First-principles data

tetragonal Ti-Nb-Zn compound TiNbZn<sub>2</sub> [P4/mmm] / r²SCAN / average Ti Bader charge 1.15 e / average Nb Bader charge 0.32 e / average Zn Bader charge -0.73 e
non-crystalline SiAlZnO<sub>x</sub> (Si:Al:Zn = 79:11:10) / r2SCAN+rVV10 (remark: a learned potential made the glass; the cells have voids; this method failed its lab check; its conductivities tend to be low) / k<sub>AF</sub> (T = 100 K) 0.435 W m-1 K-1 / k<sub>AF</sub> (T = 150 K) 0.598 W m-1 K-1 / k<sub>AF</sub> (T = 200 K) 0.712 W m-1 K-1 / k<sub>AF</sub> (T = 250 K) 0.796 W m-1 K-1 / k<sub>AF</sub> (T = 400 K) 0.945 W m-1 K-1 / k<sub>AF</sub> (T = 500 K) 1.00 W m-1 K-1
orthorhombic barium silver telluride BaAg<sub>2</sub>Te<sub>2</sub>(010) surface [Pnma], 6.9 Å thick layer / HSE / theoretical electronic band gap 1.55 eV
monoclinic Zn<sub>2</sub>Si<sub>2</sub>As<sub>3</sub>P(11-1) surface [C2], terminated by SiAs over ZnAs, from the bulk band edges / HSE / surface ionization potential 5.53 eV
orthorhombic Ca-Pt-In-Ga compound CaPtInGa [Cmc2<sub>1</sub>] / r²SCAN / unscreened free-carrier plasma energy ħω_p 5.04 eV / minimum Drude plasma frequency over polarization directions 4.11 eV / position of the lowest plasmon resonance 12.68 eV / plasmonic FOM (−Re ε/Im ε) at 633 nm 0.19 / solar absorptance at zero transmittance 40 % / visible light transmission (VLT) through a 10 nm film 31 %
LiScSi2O6 [C2/c], (100) surface, ending in half a plane of O over O, Si, half a plane of O and LiSc, from the bulk band edges / r²SCAN / E<sub>vac</sub> − E<sub>CBM</sub> 2.84 eV
chalcopyrite SnMgAs<sub>2</sub> [I-42d], native Sn interstitial (Sn<sub>i</sub>), growth conditions giving the lowest defect formation energy / r2SCAN+rVV10 with HSE06 band edges (remark: further charges may be stable) / formation energy ΔE<sub>f</sub> with the Fermi level at the center of the bandgap 2.46 eV
triclinic barium iron plutonium oxide Ba<sub>4</sub>FePu<sub>3</sub>O<sub>12</sub> [P-1] / r2SCAN+U / Fe magnetic moment 4.01 μB
orthorhombic W-Pd-Ag compound WPd<sub>4</sub>Ag [Pmmm] / GGA-PBEsol (remark: doubtful: the cell isn't fully relaxed) / mean atomic volume 14.9 A^3/atom
monoclinic gallium vanadate [C2/m], native vanadium interstitial / r2SCAN with HSE06 band edges (remark: further charges may be stable) / trap level E<sub>t</sub> − E<sub>v</sub> (1+/0) 2.84 eV / trap depth E<sub>c</sub> − E<sub>t</sub> (1+/0) 0.87 eV
monoclinic VKRbSeS<sub>2</sub> [C2/m] / r2SCAN+rVV10 / electron effective mass at 19° from the normal to the bc plane 1.4 m₀ / conduction-band effective mass at 19° from the c axis 4.0 m₀ / electron effective mass along b 6.7 m₀
tetragonal hafnium zirconium ruthenium silicide HfZr<sub>2</sub>Ru<sub>5</sub>Si<sub>2</sub> [P4/mbm] / r²SCAN / plasma frequency 1.51 eV / RMS Fermi velocity 2.86 ×10⁵ m/s / ρλ 68.0 ×10⁻¹⁶ Ω m² / ω<sub>p</sub>,min 1.22 eV / ω<sub>p</sub>,max 1.96 eV / ρλ product along the best axis 38.7 ×10⁻¹⁶ Ω m²
trigonal OsTi<sub>2</sub>Sr<sub>2</sub>KO<sub>9</sub> [P-3m1] / r2SCAN+U / mean atomic volume 12.0 A^3/atom
InSbSe [Pm] / r2SCAN+rVV10 / theoretical ΔE (lowest direct gap − fundamental gap, free-standing 1L) 0.22 eV / IP of the freestanding monolayer 5.70 eV / vacuum level offset ΔE<sub>vac</sub> between the two sides of an isolated layer 0.51 eV / theoretical bulk-to-monolayer band-gap widening 0.70 eV / areal magnetization of an isolated monolayer 0 μB per nm²
film of CoSi<sub>2</sub> on BAs(110) / r2SCAN with HSE06 band edges (remark: this method failed a lab check: a barrier's change between two contacts on one III–V crystal; this method failed a lab check: a barrier's change between two nitrides or other such compounds on Si or Ge) / electron Schottky barrier 1.44 eV / hole Schottky barrier 0.32 eV
ZrTi5Co4 [P4/mmm] / r²SCAN / density of electronic states at ε<sub>F</sub> 0.69 per eV per atom
Ag6AuZn [Amm2] / r²SCAN / 400–700 nm absorption cross section per volume of a sphere in water in the small-particle limit 32 μm²/μm³ / 700–1350 nm absorption cross section per volume of a sphere in water in the small-particle limit 1.4 μm²/μm³
orthorhombic Ca-La-Pt-Ag compound CaLaPtAg [Amm2] / r²SCAN / theoretical E<sub>g</sub>^SOC 0.00 eV
LaPt [Cmcm] / BEEF-vdW / heat of formation -1.20 eV/atom; vs measured: formation enthalpy -199 kJ/mol (298 K, high temperature calorimetry)
monoclinic silica [P2<sub>1</sub>/c] / r²SCAN / m<sub>h</sub>* (∥ b) 3.2 m₀ / m<sub>h</sub>* (2° from a*) 3.3 m₀ / effective mass of holes at 2° to the c-axis 5.2 m₀
monoclinic Ba-Ag-Au compound Ba<sub>4</sub>AgAu<sub>3</sub> [Pm] / r²SCAN / shear modulus μ 12.7 GPa / E-modulus 33.5 GPa / Poisson ratio (ν) 0.32 / theoretical density 7.60 g/cm^3 / hydrostatic bulk modulus 30.7 GPa / universal anisotropic index 0.54
La2NTeF [I-4m2] / r²SCAN / powder SHG coefficient 23.0 pm/V / largest nonlinear optical coefficient d with fundamental and second harmonic polarised in the same direction 31.4 pm/V / Miller's delta 0.108 pm/V
non-crystalline Hf-La-O-N (cation ratio Hf:La = 57:43, N/(N+O) = 0.28) / r2SCAN+rVV10 (remark: a learned potential made the glass; this method failed its lab check; its conductivities tend to be low) / AF thermal conductivity at 300 K 0.717 W m-1 K-1 / coefficient of thermal diffusivity at 300 K 0.326 mm²/s
V2TiS4Se2 [P3m1], on the lattice of V2CrS4Se2 / HSE / magnetic moment per atom 0.21 μB/atom